With r2SCAN, we obtain for the (110) surface of AuSn8W7O32 (P1) a surface energy of 0.3 J/m2.